crystal & symmetry & theory & remark & result \\
\hline
BeAl2O4 & P-3m1 & DFT (r2SCAN) & - & magnetic moment 0.00 μB/formula unit \\
MnTe$_2$S$_6$ & #12 & hybrid DFT (HSE06) & other calculations of this phase find no net moment & magnetic moment 3.00 μB per formula unit \\
TlMn$_2$F$_6$ & #225 & DFT (r2SCAN) & - & total spin moment 9.0 μB per formula unit \\
LaVO3 & R-3m & PBE+U & the magnetic order is undecided & total magnetic moment per formula unit 0.00 μB \\
Sr2LaRu3O9 & P-3m1 & DFT (r2SCAN) & another spin order may be lower & magnetic moment 5.16 μB/formula unit \\
Sr$_3$Ga$_2$O$_6$ & #167 & hybrid DFT (HSE06) & - & magnetic moment 0.00 μB per formula unit \\
Ca$_2$MnIr$_4$Ga$_3$ & #115 & DFT (r2SCAN) & - & net magnetic moment 0.00 μB/formula unit \\
Ta$_2$Cr$_3$B$_4$ & #12 & DFT (r2SCAN) & - & magnetic moment 0.00 μB/formula unit \\
LaSbO3 & Pnma & hybrid DFT (HSE06) & - & total magnetic moment 0.00 μB per formula unit \\
WTcRh$_2$ & #123 & DFT (r2SCAN) & - & total magnetic moment 0.47 μB/formula unit \\
MnCoRuSn & #47 & DFT (PBEsol) & another spin order may be lower & magnetic moment 4.03 μB per formula unit \\
Co$_3$InN & #221 & vdW-DF-cx & - & net moment per formula unit 2.53 μB \\